First-principles data

At the r²SCAN+rVV10 shifted to the HSE06 gap level, K2Na3GaBr6 (C2/m) shows a static refractive index n(0) of 1.79, an electronic part of the relative permittivity (εel) of 3.19, an index of refraction n for 589 nm light of 1.83, a long-wavelength birefringence of 0.022, a Δn(589 nm) of 0.024 and a V-number of 23.

At the r²SCAN shifted to the HSE06 gap + spin-orbit coupling level, orthorhombic Ca₂PbSe₃ (Immm) shows a static refractive index n(0) of 2.82, an electronic part of the relative permittivity (εel) of 7.97, an index of refraction n for 589 nm light of 4.00, a long-wavelength birefringence of 0.421, a Δn(589 nm) of 2.467 and an optical absorption edge at 1 μm⁻¹ (direct transitions only) of 1.98 eV.

At the r²SCAN shifted to the HSE06 gap level, orthorhombic SiO₂ (silica) (Pnnm) shows a static refractive index n(0) of 1.43, an electronic part of the relative permittivity (εel) of 2.06, an index of refraction n for 589 nm light of 1.44, a long-wavelength birefringence of 0.001, a Δn(589 nm) of 0.001 and a V-number of 90. In experiments on SiO2 (amorphous), the electronic permittivity is 2.25. In experiments on SiO2 (quartz, P3121), the refractive index is 1.553 (at 589.3 nm, 293 K) and the size of the birefringence is 0.009 (approximate value).

At the r²SCAN shifted to the HSE06 gap level, monoclinic BaC₂ (barium carbide) (C2/c) shows a static refractive index n(0) of 1.85, an electronic part of the relative permittivity (εel) of 3.43, an index of refraction n for 589 nm light of 1.90, a long-wavelength birefringence of 0.117, a Δn(589 nm) of 0.134 and a V-number of 25.

According to r²SCAN shifted to the HSE06 gap, KNO2 (Cm) has a static refractive index n(0) of 1.48, an electronic part of the relative permittivity (εel) of 2.20, an index of refraction n for 589 nm light of 1.50, a long-wavelength birefringence of 0.313, a Δn(589 nm) of 0.337 and a V-number of 42. When KNO2 (R-3m) is measured, the refractive index is 1.466 (at 589 nm, in the basal plane).

At the r²SCAN shifted to the HSE06 gap level, LiAlMo2O8 (P-1) shows a static refractive index n(0) of 2.00, an electronic part of the relative permittivity (εel) of 3.99, an index of refraction n for 589 nm light of 2.05, a long-wavelength birefringence of 0.077, a Δn(589 nm) of 0.086 and a V-number of 28.

At the r²SCAN+rVV10 shifted to the HSE06 gap level, triclinic C₂₆H₁₈Br₂Cl₂CuN₄O₆S₂ (P-1) shows a static refractive index n(0) of 1.84, an electronic part of the relative permittivity (εel) of 3.38, an index of refraction n for 589 nm light of 1.90, a long-wavelength birefringence of 0.438, a Δn(589 nm) of 0.498 and a V-number of 18.

According to r²SCAN+U shifted to the HSE06 gap, monoclinic MnV₂O₆ (manganese metavanadate) (C2/m) has a static refractive index n(0) of 2.23, an electronic part of the relative permittivity (εel) of 4.98, an index of refraction n for 589 nm light of 2.40, a long-wavelength birefringence of 0.230, a Δn(589 nm) of 0.323 and an optical absorption edge at 1 μm⁻¹ (direct transitions only) of 2.60 eV.

At the r²SCAN+rVV10 shifted to the HSE06 gap level, monoclinic BiS₂ (bismuth disulfide) (C2/m) shows a static refractive index n(0) of 3.41, an electronic part of the relative permittivity (εel) of 11.6, an index of refraction n for 589 nm light of 4.39, a long-wavelength birefringence of 0.456, a Δn(589 nm) of 1.048 and an optical absorption edge at 1 μm⁻¹ (direct transitions only) of 1.92 eV.

According to r²SCAN shifted to the HSE06 gap, Na2Y3(TeO3)4Cl3 (C2/c) has a static refractive index n(0) of 1.95, an electronic part of the relative permittivity (εel) of 3.82, an index of refraction n for 589 nm light of 2.00, a long-wavelength birefringence of 0.060, a Δn(589 nm) of 0.066 and a V-number of 28.

At the r²SCAN shifted to the HSE06 gap level, BaBeP2O7 (P-1) shows a static refractive index n(0) of 1.64, an electronic part of the relative permittivity (εel) of 2.69, an index of refraction n for 589 nm light of 1.65, a long-wavelength birefringence of 0.016, a Δn(589 nm) of 0.016 and a V-number of 82.

At the r²SCAN+rVV10 shifted to the HSE06 gap level, orthorhombic Ba₃AsP (Cmmm) shows a static refractive index n(0) of 2.91, an electronic part of the relative permittivity (εel) of 8.48, an index of refraction n for 589 nm light of 3.08, a long-wavelength birefringence of 0.195, a Δn(589 nm) of 0.230 and an optical absorption edge at 1 μm⁻¹ (direct transitions only) of 0.70 eV.

At the r²SCAN shifted to the HSE06 gap level, trigonal BaNb₂O₆ (barium metaniobate) (P-31m) shows a static refractive index n(0) of 2.00, an electronic part of the relative permittivity (εel) of 4.02, an index of refraction n for 589 nm light of 2.05, a long-wavelength birefringence of 0.087, a Δn(589 nm) of 0.097 and a V-number of 30.

At the r²SCAN+U shifted to the HSE06 gap level, LiFe2F6 (P42nm) shows a static refractive index n(0) of 1.60, an electronic part of the relative permittivity (εel) of 2.55, an index of refraction n for 589 nm light of 1.60, a long-wavelength birefringence of 0.061, a Δn(589 nm) of 0.038 and an optical absorption edge at 1 μm⁻¹ (direct transitions only) of 1.58 eV.

According to r²SCAN+rVV10 shifted to the HSE06 gap, monoclinic C₁₄H₁₈Br₄GeN₂ (C2/m) has a static refractive index n(0) of 1.84, an electronic part of the relative permittivity (εel) of 3.37, an index of refraction n for 589 nm light of 1.89, a long-wavelength birefringence of 0.179, a Δn(589 nm) of 0.193 and a V-number of 22.

According to r²SCAN+rVV10 shifted to the HSE06 gap, PbPo (Fm-3m) has a static refractive index n(0) of 5.72, an electronic part of the relative permittivity (εel) of 32.7, an index of refraction n for 589 nm light of 3.94, an optical absorption edge at 1 μm⁻¹ (direct transitions only) of 0.89 eV, a calculated energy difference ΔE (absorption onset minus band gap) of 0.25 eV and an optical absorption edge at 10 μm⁻¹ (direct transitions only) of 1.27 eV.

According to r²SCAN shifted to the HSE06 gap, orthorhombic Ba₂LaInO₅ (Cmc2₁) has a static refractive index n(0) of 1.98, an electronic part of the relative permittivity (εel) of 3.92, an index of refraction n for 589 nm light of 2.02, a long-wavelength birefringence of 0.054, a Δn(589 nm) of 0.058 and a V-number of 31.

According to r²SCAN+rVV10 shifted to the HSE06 gap, triclinic C₇H₁₂Cl₂O (P-1) has a static refractive index n(0) of 1.60, an electronic part of the relative permittivity (εel) of 2.56, an index of refraction n for 589 nm light of 1.62, a long-wavelength birefringence of 0.085, a Δn(589 nm) of 0.090 and a V-number of 61.

According to r²SCAN+rVV10 shifted to the HSE06 gap, monoclinic Tl₃SmBi₂S₆ (C2/m) has a static refractive index n(0) of 3.16, an electronic part of the relative permittivity (εel) of 10.0, an index of refraction n for 589 nm light of 3.81, a long-wavelength birefringence of 0.035, a Δn(589 nm) of 0.037 and an optical absorption edge at 1 μm⁻¹ (direct transitions only) of 2.13 eV.

According to r²SCAN+rVV10 shifted to the HSE06 gap, monoclinic K₃Pb₂NpS₆ (C2/m) has a static refractive index n(0) of 2.53, an electronic part of the relative permittivity (εel) of 6.40, an index of refraction n for 589 nm light of 2.73, a long-wavelength birefringence of 0.355, a Δn(589 nm) of 0.479 and an optical absorption edge at 1 μm⁻¹ (direct transitions only) of 1.47 eV.

At the r²SCAN+U shifted to the HSE06 gap level, trigonal NaCoScCl₆ (P-31c) shows a static refractive index n(0) of 1.78, an electronic part of the relative permittivity (εel) of 3.17, an index of refraction n for 589 nm light of 1.82, a long-wavelength birefringence of 0.034, a Δn(589 nm) of 0.038 and a V-number of 31.

At the r²SCAN shifted to the HSE06 gap level, orthorhombic BaGeO₂S (Cmcm) shows a static refractive index n(0) of 1.92, an electronic part of the relative permittivity (εel) of 3.69, an index of refraction n for 589 nm light of 1.96, a long-wavelength birefringence of 0.029, a Δn(589 nm) of 0.035 and a V-number of 31.

According to r²SCAN shifted to the HSE06 gap, monoclinic MgAl₂TeS₆ (C2/c) has a static refractive index n(0) of 2.66, an electronic part of the relative permittivity (εel) of 7.07, an index of refraction n for 589 nm light of 2.96, a long-wavelength birefringence of 0.172, a Δn(589 nm) of 0.229 and an optical absorption edge at 1 μm⁻¹ (direct transitions only) of 2.48 eV.

According to r²SCAN+rVV10 shifted to the HSE06 gap, C3H10N2TeZn (Pbcm) has a static refractive index n(0) of 1.88, an electronic part of the relative permittivity (εel) of 3.54, an index of refraction n for 589 nm light of 1.94, a long-wavelength birefringence of 0.114, a Δn(589 nm) of 0.130 and a V-number of 21.

According to r²SCAN shifted to the HSE06 gap, cubic BiCoS (P2₁3) has a static refractive index n(0) of 4.91, an electronic part of the relative permittivity (εel) of 24.1, an index of refraction n for 589 nm light of 4.29, an optical absorption edge at 1 μm⁻¹ (direct transitions only) of 1.09 eV, a calculated energy difference ΔE (absorption onset minus band gap) of 0.14 eV and an optical absorption edge at 10 μm⁻¹ (direct transitions only) of 1.22 eV.

According to r²SCAN+rVV10 shifted to the HSE06 gap, Na2TlCl3 (Pmc21) has a static refractive index n(0) of 1.82, an electronic part of the relative permittivity (εel) of 3.32, an index of refraction n for 589 nm light of 1.87, a long-wavelength birefringence of 0.015, a Δn(589 nm) of 0.017 and a V-number of 24.

At the r²SCAN shifted to the HSE06 gap level, monoclinic PbAuAsO₄ (P2/c) shows a static refractive index n(0) of 2.07, an electronic part of the relative permittivity (εel) of 4.29, an index of refraction n for 589 nm light of 2.15, a long-wavelength birefringence of 0.249, a Δn(589 nm) of 0.323 and an optical absorption edge at 1 μm⁻¹ (direct transitions only) of 3.20 eV.

At the r²SCAN+U shifted to the HSE06 gap level, monoclinic Ti₂VO₂(PO₄)₂ (P2₁/c) shows a static refractive index n(0) of 2.07, an electronic part of the relative permittivity (εel) of 4.27, an index of refraction n for 589 nm light of 2.46, a long-wavelength birefringence of 0.246, a Δn(589 nm) of 0.199 and an optical absorption edge at 1 μm⁻¹ (direct transitions only) of 1.87 eV.

According to r²SCAN+U shifted to the HSE06 gap, Li2NiGaO4 (P2/m) has a static refractive index n(0) of 2.22, an electronic part of the relative permittivity (εel) of 4.95, an index of refraction n for 589 nm light of 2.67, a long-wavelength birefringence of 0.345, a Δn(589 nm) of 0.642 and an optical absorption edge at 1 μm⁻¹ (direct transitions only) of 2.23 eV.

According to r²SCAN+rVV10 shifted to the HSE06 gap, C7H5NO4 (P-1) has a static refractive index n(0) of 1.81, an electronic part of the relative permittivity (εel) of 3.29, an index of refraction n for 589 nm light of 1.87, a long-wavelength birefringence of 0.377, a Δn(589 nm) of 0.433 and a V-number of 18.

According to r²SCAN shifted to the HSE06 gap, Gd2GeO5 (Pnma) has a static refractive index n(0) of 1.92, an electronic part of the relative permittivity (εel) of 3.68, an index of refraction n for 589 nm light of 1.95, a long-wavelength birefringence of 0.017, a Δn(589 nm) of 0.019 and a V-number of 46. In the lab, Gd2GeO5 (P21/c) shows a refractive index of 1.941.

At the r²SCAN shifted to the HSE06 gap level, tetragonal NaSn (I4₁/acd) shows a static refractive index n(0) of 4.65, an electronic part of the relative permittivity (εel) of 21.7, an index of refraction n for 589 nm light of 3.02, a long-wavelength birefringence of 0.268, a Δn(589 nm) of 0.522 and an optical absorption edge at 1 μm⁻¹ (direct transitions only) of 0.98 eV.